With DFT (r2SCAN), we obtain for a-Zr–B (60 at.% Zr and 40 at.% B) (remark: a learned potential made the glass) a mass density of 6.033 g/cm³ and an energy of formation ΔEf of -0.329 eV/atom.
With r²SCAN+rVV10, we obtain for monoclinic Cs2GeSe4 (C2/m) a hull distance of 0.0 meV atom⁻¹, a cohesive energy of the solid of 3.29 eV/atom and a ρ of 4.36 g/cm³. When Cs2GeSe4 (monoclinic) is measured, the density is 4.34 g/cm³ (single crystal, calculated from X-ray cell).
Calculations on trigonal Cs5KSbAs (P3m1) (m/n superlattice, m = 2, n = 2) with TM yield a computed band gap of 0.0 eV.
Calculations on Fd-3m YPt2(110) on P42/mnm RuO2(100) with r²SCAN+rVV10 yield an interfacial work of separation of 3.21 J m⁻², a shortest distance across the interface of 2.04 Å and a contact potential difference of -2.34 eV.
Calculations on monoclinic Ni2PdPt8 (C2/m) with DFT (r2SCAN) yield a Bader partial charge averaged over Ni sites of 0.54 e, a Bader partial charge averaged over Pd sites of 0.14 e and a Bader partial charge averaged over Pt sites of -0.15 e.
With DFT (r2SCAN), we obtain for hexagonal Hf5ZnSb3 (P63/mcm) a room-temperature resistivity of 50 μΩ-cm.
With hybrid DFT (HSE06), we obtain for orthorhombic LiAlWMo2O8 (Cmc21) a computed band gap of 2.6 eV.
Calculations on monoclinic NaCa2ScBr8 (P2/m) with r²SCAN+rVV10 shifted to the HSE06 gap yield a long-wavelength limit of the optical refractive index n∞ of 1.83, an ε∞ of 3.34, an index of refraction n for 589 nm light of 1.87, a birefringence in the long-wavelength limit of 0.030, a birefringence value (Δn) at λ = 589 nm of 0.034 and an Abbe number of 25.